Computed values

Task: estimate the DFT (r2SCAN) result for KAlB₄H₁₆ (space group Fddd, orthorhombic).
Answer: constant-volume heat capacity at 50 K 48 J/(mol K), constant-volume heat capacity at 100 K 97 J/(mol K), constant-volume heat capacity at 200 K 165 J/(mol K), constant-volume heat capacity at 298 K 218 J/(mol K), constant-volume heat capacity at 600 K 334 J/(mol K) and constant-volume heat capacity at 1000 K 427 J/(mol K)

Task: estimate the DFT (r2SCAN) result for Al₂AgBa (space group Cmcm, orthorhombic).
Answer: energy above the convex hull 28 meV per atom, atomization energy per atom 3.30 eV atom⁻¹, N(EF) 0.47 per eV per atom, γ_bare 4.44 mJ/(mol K²) and mass density 4.76 g/cc

Task: estimate the r²SCAN+rVV10, harmonic result for InBF₄ (space group Pnma, orthorhombic).
Answer: upper-to-lower edge frequency ratio of the lowest phonon band gap (r2SCAN, 1 if no gap) 2.28, zero-point energy (r2SCAN) 69.5 meV per atom and r2SCAN phonon entropy Sph(298 K) 186.0 J/(mol K)

Q: What does r²SCAN+rVV10 give for non-crystalline IZO (Zn:In = 54:46) (remark: a learned potential made the glass)?
A: The vibrational entropy at 300 K is 2.80 k_B per atom and the vibrational zero-point energy is 58.0 meV per atom.

Q: What does DFT (r2SCAN) give for eta-carbide-type Cu₃Ti₃O?
A: The isobaric heat capacity at 300 K is 161.7 J/(mol K), the specific heat capacity at 300 K is 0.461 J g⁻¹ K⁻¹ and the molar electronic heat capacity Ce is 3.5 J/(mol K).

Q: What does PBEsol+DMFT give for TaNi2Al5 (space group I4/mmm) (at 6 GPa)?
A: The electronic heat capacity coefficient is 4.968 mJ/(mol K²).

Q: What does PET-OMAD-S (machine-learned potential) give for Cu₂BeGeS₄ (space group I-42m, tetragonal)?
A: The lowest zone-center optical phonon frequency (negative if imaginary) is 105.4 cm⁻¹, the isotropically averaged linear thermal expansion coefficient (TEC) at 300 K is 7.425 ppm/K, the overall Grueneisen parameter (T = 300 K) is 0.906, the isobaric heat capacity at 300 K is 173.36 J/(mol K) and the S_298.15 is 210.08 J/(mol K).

Task: estimate the DFT (r2SCAN) result for MgSnAs₂O₈ (space group C2/m, monoclinic).
Answer: constant-volume heat capacity at 50 K 26 J/(mol K), constant-volume heat capacity at 100 K 82 J/(mol K), constant-volume heat capacity at 200 K 166 J/(mol K), constant-volume heat capacity at 298 K 212 J/(mol K), constant-volume heat capacity at 600 K 269 J/(mol K) and constant-volume heat capacity at 1000 K 288 J/(mol K)